DFT results

Mn2IrO6 (P21/c) | r2SCAN+U | unit-cell volume (36 atoms) 357.5 Å³
Na<sub>2</sub>GeO<sub>3</sub> (Cmc2<sub>1</sub>, #36) | MACE-MPA-0 (machine-learned potential) | unit cell volume (24 atoms) 347.4 Å³
montroydite (HgO) (Pnma, #62) | r2SCAN+D4 | unit cell volume 131.0 Å³ | number of formula units Z 4
Nd<sub>10</sub>OSe<sub>14</sub> (I4<sub>1</sub>/acd, #142) | HSE06 hybrid DFT | unit-cell volume (Z = 8) 5102 Å³ | volume per atom 25.51 Å³
Mg<sub>4</sub>SeO<sub>3</sub> (Pm-3m, #221) | HSE06 hybrid DFT | volume of the unit cell 99.75 Å³ | number of formula units Z 1
lithium silver fluoride Li<sub>3</sub>Ag<sub>2</sub>F<sub>5</sub> (Immm, #71) | PET-MAD-S 1.6 (machine-learned potential) | unit cell volume (Z = 2) 211.4 Å³
bismuth indium telluride BiIn<sub>3</sub>Te<sub>6</sub> (P2<sub>1</sub>/m, #11) | r2SCAN+rVV10 | conventional cell volume (Z = 2) 732.4 Å³
ZrSiO<sub>4</sub> (Cmmm, #65) | MACE-MPA-0 (machine-learned potential) | cell volume V 126.6 Å³ | number of formula units Z 2